Simulation summary

According to PET-OMat-S (machine-learned potential), Cs3AuIBr in Imm2 has a volume of the conventional unit cell (Z = 2) of 652.3 Å³.
According to r2SCAN+rVV10, silicon(II) fluoride (SiF2) in C2/m has a volume of the conventional unit cell (12 atoms) of 177.7 Å³.
At the AM05 level, CuIrNi2Al4 in Pmm2 shows a volume of the conventional unit cell (Z = 1) of 99.72 Å³.
According to PBEsol, BaAl4O7 in C2/c has a volume of the conventional unit cell (48 atoms) of 662.5 Å³.
According to N12, Zr2GaC in R-3m has a volume of the conventional unit cell (hexagonal axes) of 195.5 Å³, a number of atoms in the cell of 12 and a volume per atom of 16.29 Å³.
At the MACE-MPA-0 (machine-learned potential) level, titanium orthosilicate (TiSiO4) in I-4m2 shows a volume of the conventional unit cell of 124.0 Å³, a number of formula units Z of 2 and a volume per atom of 10.33 Å³.
According to r2SCAN, BaSr3SbAsO in I4mm has a volume of the conventional unit cell (14 atoms) of 427.4 Å³ and a volume per atom of 30.53 Å³.
At the PBE level, Ca2PF in R-3m shows a volume of the conventional unit cell (hexagonal axes, Z = 3) of 257.9 Å³.
At the r2SCAN level, Zr6Cr3Ir2Au in Cmmm shows a volume of the conventional unit cell of 431.3 Å³ and a number of atoms in the cell of 24.
According to r2SCAN, Na3Mg2TaO6 in C2/m has a volume of the conventional unit cell of 262.1 Å³ and a number of atoms in the cell of 24.
At the PBEsol level, NaSr2AsO in P4/mmm shows a volume of the conventional unit cell (5 atoms) of 110.9 Å³ and a volume per atom of 22.19 Å³.
According to r2SCAN, Y2RhAs2 in P63/mmc has a volume of the conventional unit cell of 219.5 Å³ and a number of formula units Z of 2.
At the PBEsol level, half-Heusler ScPtSb shows a volume of the conventional unit cell of 250.9 Å³, a number of atoms in the cell of 12 and a volume per atom of 20.91 Å³.
According to PBEsol, HfNi6Sb in P4/mmm has a volume of the conventional unit cell of 99.57 Å³, a number of formula units Z of 1 and a volume per atom of 12.45 Å³.
According to HSE06, FeMnO3 in R-3 has a volume of the conventional unit cell (hexagonal axes) of 299.9 Å³ and a number of atoms in the cell of 30.
According to HSE06, K2ScF5 in P4/mmm has a volume of the conventional unit cell of 155.5 Å³, a number of atoms in the cell of 8 and a volume per atom of 19.43 Å³.
At the PET-OMat-S (machine-learned potential) level, MgCd3Hf4Bi4 in Amm2 shows a volume of the conventional unit cell of 607.3 Å³ and a number of formula units Z of 2.
At the r2SCAN level, Pu2Ti2O5S2 in I4/mmm shows a volume of the conventional unit cell (Z = 2) of 337.0 Å³.
At the PBEsol level, TiVSi4 in F222 shows a volume of the conventional unit cell of 316.0 Å³ and a number of atoms in the cell of 24.
At the PBEsol level, NaCl-type hafnium(IV) carbide shows a volume of the conventional unit cell (Z = 4) of 97.79 Å³ and a volume per atom of 12.22 Å³.
According to PBEsol, TiV3Rh2Pt2 in Fmmm has a volume of the conventional unit cell of 440.2 Å³, a number of atoms in the cell of 32 and a volume per atom of 13.76 Å³.
At the MACE-MPA-0 (machine-learned potential) level, CsAsS2 in R-3m shows a volume of the conventional unit cell (hexagonal axes) of 323.4 Å³ and a number of atoms in the cell of 12.
According to r2SCAN, YCuTe2 in P2/m has a volume of the conventional unit cell of 224.4 Å³ and a number of atoms in the cell of 8.
At the HISS level, K3RbIn2Sb2 in Pm shows a volume of the conventional unit cell (8 atoms) of 304.6 Å³ and a volume per atom of 38.08 Å³.